Formula & Symmetry & Theory & Remark & M_tot [μB per formula unit] \\
\hline
Ba6SnO2 & C2/m & r²SCAN+rVV10 & the magnetic order is undecided & 1.69 \\
Ag4MgF7 & C2/m & r²SCAN & - & 0.99 \\
rhombohedral PrAlO3 & - & r²SCAN+rVV10 & other calculations of this phase find no net moment & 2.0 \\
Mn2AlSi & Immm & r²SCAN & another spin order may be lower & 4.78 \\
La4Pt11Au3 & R-3m & r²SCAN & - & 0.00 \\
Zr3Os2Pt & P-3m1 & GGA-PBE & - & 0.00 \\
Au4MnCu & P2/m & HISS & another spin order may be lower & 4.73 \\
Fe5Al6 & Immm & r²SCAN & - & 0.00 \\
Ta2WMn & Fm-3m & r²SCAN & - & 0.69 \\
Mo3VO8 & Pmm2 & GGA-PBEsol & another spin order may be lower & 1.20 \\
α-MnS & Fm-3m & WC & not the ground state & 4.33 \\
Be(HCO3)(OH) & P21 & HSE & - & 0.00 \\
BaPd3Pb2 & P6/mmm & r²SCAN & - & 0.00 \\
Sr3HfO5 & C2 & r²SCAN & - & 0.00 \\
RbCuZnS2 & I-4m2 & r²SCAN+rVV10 & - & 0.00 \\
V-phase Sc2AlSi2 & - & r²SCAN & - & 0.00 \\
Ni14PtAl & Amm2 & r²SCAN & - & 9.63 \\
ThCu2Zn9 & I41/amd & r²SCAN & - & 0.00 \\
YSi3 & I4/mmm & r²SCAN+rVV10 & - & 0.00 \\
KSrLaTe7 & Cmcm & rev-vdW-DF2 & - & 0.00 \\
CeCu5Sn & Pnma & r²SCAN & - & 0.00 \\
K2LiAlH6 & Fm-3m & r²SCAN & - & 0.00 \\
PuRhAl & P-62m & optB88-vdW & not the ground state & 5.00 \\
VInO3 & P63/mmc & v2-sregTM & another spin order may be lower & 2.00 \\